Calculated properties

crystal	space group	case	functional	remark	result	lab value
W5N6	P6322	-	r²SCAN	-	volume 10.5 Å³ per atom	-
CaIn2CrF6	Pmmn	-	HSE06	-	theoretical band gap 3.10 eV	-
Mg₄CdS₅	I4̄m2	-	r²SCAN	-	mean phonon frequency (Mg) 260 cm-1; mean phonon frequency (Cd) 99 cm-1; mean phonon frequency (S) 239 cm-1	-
HfZrO₄	Cmmm	-	r²SCAN	-	hole mass (along a) 1.9 m_e; hole mass (along b) 2.0 m_e; hole mass (along c) 2.2 m_e	-
Cs₂CrCl₄F₂	C2/m	-	r2SCAN+U+rVV10 shifted to the HSE06 gap	-	refractive index at 589 nm (at 40° from a) 1.84; refractive index at 589 nm (at 29° from c) 2.04; refractive index at 589 nm (along b) 2.11	-
ScNbC	Pmmn	-	r²SCAN	-	shear modulus 82.5 GPa; Young's modulus 203 GPa; Poisson ratio 0.23; density 5.29 g/cm³; hydrostatic bulk modulus 112 GPa; universal anisotropy index 1.6	-
amorphous Si54B40Li6 oxide	-	-	r²SCAN	a learned potential made the glass	static dielectric constant 3.991	-
Mg3Al2Si3O12	Ia-3d	-	r²SCAN	-	bulk modulus 175 GPa	bulk modulus = 165 GPa (pyrope, powder, 298 K, Birch fit with B' fixed at 5, high-pressure X-ray diffraction)
VCo₃Al₂	P4/mmm	+2.4% [001] uniaxial strain, lateral dimensions fixed	HISS	-	density of states within about 0.2 eV of the Fermi level 0.354 states/eV per atom; spin polarisation near the Fermi level -13.80 %; largest spin moment on one atom 1.705 μB	-
K₂CuIrH₆	P3̄m1	(0001) biaxial strain, ε = +0.5%	r²SCAN	-	theoretical band gap 2.02 eV	-
zinc-blende InP	-	Ge replacing In, Δμ at the growth limit of lowest defect ΔHf	r2SCAN+rVV10 with HSE06 band edges	-	formation energy with Fermi level at valence band top (charge +1) -0.55 eV; formation energy with Fermi level at valence band top (charge 0) 0.86 eV	-
MgZn	Cmcm	-	r²SCAN	-	electrons per atom (filled shells, Zn 3d) 10; band centre from the Fermi level (filled shells, Zn 3d) -7.69 eV	-
Si4B12O13	P-3m1	-	r²SCAN	-	theoretical band gap 1.93 eV	-
NiGe₂O₅	P1̄	-	r2SCAN+U	-	density 5.64 g/cm³; energy above competing phases 65 meV/atom	-
Ta₁₈WGe₁₁	C2	-	r²SCAN	-	density 14.09 g/cm³; energy above competing phases 148 meV/atom; cohesive energy 6.72 eV/atom; states at Fermi level 0.42 per eV per atom	-
InAlO	P1	-	r²SCAN	-	volume 16.1 Å³ per atom	-
Sr2MnMoO6	I4/m	-	HSE06	-	theoretical least direct gap 1.51 eV	-
CrNbSe₄	P2/m	-	r2SCAN+rVV10	-	elastic constant (C11) 105 GPa; elastic constant (C12) 20.4 GPa; elastic constant (C13) 11.8 GPa; elastic constant (C22) 101 GPa; elastic constant (C23) 14.1 GPa; elastic constant (C33) 41.5 GPa	-
AlB₂P₃	P3m1	pressure: 8 GPa	PBE0-1/3	-	theoretical band gap 1.69 eV	-
Sc₄RuAu₂Ga	R3̄m	-	MACE-MPA-0 (machine-learned potential)	-	bulk modulus 91 GPa	-
Ba2Lu2O5	Ima2	-	r²SCAN	signs depend on the cell's orientation	Pockels coefficient (r33) -3.63 pm/V; Pockels coefficient (r13) 2.66 pm/V; Pockels coefficient (r23) 1.38 pm/V; Pockels coefficient (r51) 1.37 pm/V; Pockels coefficient (r42) 0.74 pm/V	-
La3Pd4	R-3	-	r²SCAN	-	elastic constant (C11) 92.6 GPa; elastic constant (C12) 65.6 GPa; elastic constant (C13) 68.3 GPa; elastic constant (C33) 108 GPa; elastic constant (C44) 20.9 GPa; elastic constant (C14) 1.2 GPa	-
SrGe2F6	C2/m	(001) surface, ending in Ge over F	r2SCAN+rVV10	-	tensile surface stress averaged over directions 0.6 N/m	-
PbVF₇	P1̄	-	r2SCAN+rVV10	-	energy above hull 0.0 meV/atom; cohesive energy 4.47 eV/atom; density 5.67 g/cm³; formation energy with spin-orbit coupling -2.847 eV/atom	-
CuCdO₂	I4₁/amd	-	r²SCAN	-	net magnetic moment 0.00 μB per atom	-
CaNiPd	Imma	-	r²SCAN	-	states at the Fermi level per eV per atom of its element (Ca 3d) 0.19; states at the Fermi level per eV per atom of its element (Ni 3d) 0.99; states at the Fermi level per eV per atom of its element (Pd 4d) 0.33	-
Sr3Ga4O9	P-1	Tb on Sr's site, site 2i at 0.06 0.05 0.19, in the growth that favours it most	r2SCAN with HSE06 band edges	further charges may be stable	formation energy with Fermi level at valence band top (charge +1) -2.94 eV	-
Y6Bi2TeSe3	C2/m	-	r2SCAN+rVV10	-	states at the Fermi level per eV per atom of its element (Y 4d) 0.58; states at the Fermi level per eV per atom of its element (Bi 6s) 0.004; states at the Fermi level per eV per atom of its element (Bi 6p) 0.12; states at the Fermi level per eV per atom of its element (Te 5s) 0.006; states at the Fermi level per eV per atom of its element (Te 5p) 0.063; states at the Fermi level per eV per atom of its element (Se 4p) 0.048	-
AgMg₂InTe₄	I4̄2m	electron carriers	HSE06 with spin–orbit coupling	-	Seebeck coefficient at 900 K (doping 1e+18 per cm³) -459 μV/K; Seebeck coefficient at 900 K (doping 1e+19 per cm³) -274 μV/K; Seebeck coefficient at 900 K (doping 1e+20 per cm³) -152 μV/K	-
TiAu6In	C2/m	-	PBEsol	-	volume 17.3 Å³ per atom	-
HfZrAg2	P4mm	-	MACE-MPA-0 (machine-learned potential)	doubtful: it relaxed to a cell whose proportions differ from the given one's by over 8%; without LO-TO splitting	highest zone-center phonon frequency 185 cm⁻¹	-
InAl₃P₃Sb (112̄0) surface	R3m	6.1 Å thin film	optPBE-vdW	-	surface electron affinity 5.00 eV	-